DFT results

Q: What does r2SCAN with HSE06 band edges give for the O_N defect in tetragonal ordered In0.5Ga0.5N (I-42d) (assuming phase equilibrium with the bulk decomposition products)?
A: The formation energy with Fermi level at valence band top (charge +1) is -1.33 eV and the formation energy with Fermi level at valence band top (charge 0) is 0.16 eV.

Q: What does r2SCAN with HSE06 band edges give for the O_Te defect in tetragonal Pr2O2Te (I4/mmm) (defect formation energy minimized over growth conditions)?
A: The formation energy with Fermi level at valence band top (charge 0) is 1.97 eV.

Task: estimate the r2SCAN with HSE06 band edges result for the V_Sn defect in rutile SnO2 (defect formation energy minimized over growth conditions).
Answer: formation energy with Fermi level at valence band top (charge +3) 6.14 eV, formation energy with Fermi level at valence band top (charge 0) 9.03 eV, formation energy with Fermi level at valence band top (charge -1) 11.41 eV and formation energy with Fermi level at valence band top (charge -3) 15.10 eV

Task: estimate the r2SCAN with HSE06 band edges result for the S_F defect in monoclinic VNaO2F2 (P21) (2a position (0.36, 0.5, 0.24), optimal growth conditions for forming this defect) (remark: further charges may be stable).
Answer: formation energy with Fermi level at valence band top (charge +3) -4.01 eV, formation energy with Fermi level at valence band top (charge +2) -1.92 eV, formation energy with Fermi level at valence band top (charge +1) 0.41 eV and formation energy with Fermi level at valence band top (charge -1) 6.34 eV

Q: What does r2SCAN+rVV10 with HSE06 band edges give for the Si_Ga defect in tetragonal AlGaBaTe4 (P4/nbm) (defect formation energy minimized over growth conditions)?
A: The formation energy with Fermi level at valence band top (charge +1) is -0.69 eV, the formation energy with Fermi level at valence band top (charge 0) is 0.85 eV and the formation energy with Fermi level at valence band top (charge -1) is 2.69 eV.

Task: estimate the r2SCAN+rVV10 with HSE06 band edges result for the H_i defect in rhombohedral In4CdAs4S (R3m) (defect formation energy minimized over growth conditions).
Answer: formation energy with Fermi level at valence band top (charge +1) 1.02 eV, formation energy with Fermi level at valence band top (charge 0) 1.48 eV and formation energy with Fermi level at valence band top (charge -1) 2.46 eV

Q: What does r2SCAN with HSE06 band edges give for the Cd_Mg defect in tetragonal ordered Mg0.5Cd0.5SiP2 (I-4) (defect formation energy minimized over growth conditions)?
A: The formation energy with Fermi level at valence band top (charge +2) is 0.78 eV, the formation energy with Fermi level at valence band top (charge +1) is 0.27 eV and the formation energy with Fermi level at valence band top (charge 0) is 0.04 eV.

Q: What does r2SCAN+rVV10 with HSE06 band edges give for the Sb_Te defect in orthorhombic Te2SO7 (Pmn21) (defect formation energy minimized over growth conditions)?
A: The formation energy with Fermi level at valence band top (charge +1) is -1.05 eV and the formation energy with Fermi level at valence band top (charge -1) is 2.44 eV.

Task: estimate the r2SCAN with HSE06 band edges result for the Ba_i defect in orthorhombic HfBa3F10 (Cmcm) (defect formation energy minimized over growth conditions) (remark: further charges may be stable).
Answer: formation energy with Fermi level at valence band top (charge +2) -7.81 eV and formation energy with Fermi level at valence band top (charge 0) 6.29 eV

Q: What does r2SCAN with HSE06 band edges give for the V_As defect in monoclinic Al2Ca3As4 (C2/c) (8f site at (0.15, 0.09, 0.94), most favorable growth conditions for the defect) (remark: further charges may be stable)?
A: The formation energy with Fermi level at valence band top (charge +3) is 1.27 eV, the formation energy with Fermi level at valence band top (charge +2) is 1.12 eV, the formation energy with Fermi level at valence band top (charge +1) is 1.00 eV, the formation energy with Fermi level at valence band top (charge 0) is 2.00 eV, the formation energy with Fermi level at valence band top (charge -1) is 3.27 eV and the formation energy with Fermi level at valence band top (charge -2) is 4.86 eV.

Task: estimate the r2SCAN+rVV10 with HSE06 band edges result for the V_C defect in triclinic C20H10BF2N3S4 (P-1) (Wyckoff position 2i (0.26, 0.98, 0.23), chemical potentials set by the decomposition products).
Answer: formation energy with Fermi level at valence band top (charge 0) 0.52 eV

Q: What does r2SCAN+rVV10 with HSE06 band edges give for N on Te's site in ZnTe (F-43m) (in the growth that favours it most)?
A: The formation energy with Fermi level at valence band top (charge 0) is 2.64 eV and the formation energy with Fermi level at valence band top (charge -1) is 2.72 eV.